Computed values

ScC3N5 (space group P-6) / r²SCAN+rVV10 / unit-cell volume: 401.5 Å³ / number of atoms in the cell: 27 / volume per atom: 14.87 Å³
GaAlAsSb (space group P3m1) / PET-MAD-S 1.6+D3(BJ) (machine-learned potential) / unit-cell volume: 101.8 Å³ / number of formula units Z: 1
Fe3Pb2 (space group R-3m) / r2SCAN / unit-cell volume (hexagonal axes): 537.3 Å³ / number of formula units Z: 6
Zr4Co2In4Sn (space group P2/m) / r2SCAN / unit-cell volume: 223.4 Å³ / number of atoms in the cell: 11
Pd3PtGe2Sn2 (space group Pm) / SevenNet-l3i5 (machine-learned potential) / unit-cell volume (8 atoms): 147.4 Å³
Ba2HfNbO6 (space group P4/mmm) / PBEsol / unit-cell volume (10 atoms): 138.8 Å³ / volume per atom: 13.88 Å³
SrCaMgTeO6 (space group Cm) / HSEsol+SOC / unit-cell volume: 235.6 Å³ / number of formula units Z: 2 / volume per atom: 11.78 Å³
Mn2TiO4(OH)2 (space group C2/m) / r²SCAN+U / unit-cell volume (22 atoms): 205.7 Å³
VCo3Ni3 (space group P63/m) / PBEsol / unit-cell volume: 148.3 Å³ / number of formula units Z: 2
WC-type VN (space group P-6m2) / LAK / unit-cell volume: 17.52 Å³ / number of formula units Z: 1
CaMg3Sc2Ag6 (space group I4mm) / PET-OMAD-S (machine-learned potential) / unit-cell volume (24 atoms): 465.3 Å³ / volume per atom: 19.39 Å³
BeZnSb2 (space group P42/mmc) / r²SCAN+rVV10 / unit-cell volume: 214.1 Å³ / number of atoms in the cell: 8
LiCaCoH6 (space group F-43m) / PET-OMat-S+D3(BJ) (machine-learned potential) / unit-cell volume: 294.8 Å³ / number of formula units Z: 4 / volume per atom: 8.189 Å³
alpha-PbO (space group P4/nmm) / LDA / unit-cell volume (4 atoms): 75.96 Å³
MgAgInSn (space group P3m1) / PBEsol / unit-cell volume (Z = 1): 96.07 Å³
CuCoZnGa (space group F-43m) / HSE06 / unit-cell volume (16 atoms): 209.9 Å³
Ba2MgO3 (space group Immm) / r²SCAN+D4 / unit-cell volume (12 atoms): 202.2 Å³ / volume per atom: 16.85 Å³
Pb5HgSe6 (space group C2/m) / r2SCAN / unit-cell volume (Z = 2): 685.6 Å³ / volume per atom: 28.57 Å³
RbSr2GdSn12O16 (space group P1) / r2SCAN / unit-cell volume: 611.8 Å³ / number of atoms in the cell: 32
BaTiS3 (space group C2221) / r²SCAN+rVV10 / unit-cell volume: 912.0 Å³ / number of formula units Z: 8
YO (space group Fddd) / r2SCAN / unit-cell volume (Z = 16): 648.0 Å³
Ca2InSn (space group P4/mmm) / PET-OMat-S (machine-learned potential) / unit-cell volume: 113.3 Å³ / number of formula units Z: 1
Rb2Zr3Se5 (space group P-3m1) / r²SCAN+rVV10 / unit-cell volume (10 atoms): 254.0 Å³
Sr4Bi2O9 (space group P21/c) / r2SCAN / unit-cell volume (Z = 4): 926.4 Å³
LiCuAl2S4 (space group P21) / r2SCAN / unit-cell volume: 303.5 Å³ / number of formula units Z: 2
TiNi2Ag (space group Fm-3m) / PBE / unit-cell volume (16 atoms): 219.2 Å³
face-centered cubic Pt / EAM (force field) / unit-cell volume (4 atoms): 60.24 Å³ / volume per atom: 15.06 Å³
La2Ni4AlP3 (space group P-4m2) / r2SCAN / unit-cell volume (Z = 1): 156.3 Å³ / volume per atom: 15.63 Å³
Ge2Bi2Se5 (space group P-3m1) / rev-vdW-DF2 / unit-cell volume: 235.0 Å³ / number of atoms in the cell: 9
Cs2PbF6 (space group P-3m1) / r²SCAN+rVV10 / unit-cell volume: 172.1 Å³ / number of atoms in the cell: 9
Fe2Sc2F13 (space group P-4) / r2SCAN / unit-cell volume (Z = 1): 241.1 Å³
InB3N2P2 (space group P21/m) / r²SCAN+D3(BJ) / unit-cell volume: 221.5 Å³ / number of formula units Z: 2